Computed values

MnCo7As23S (P1) | r²SCAN | conventional cell volume (32 atoms): 553.0 Å³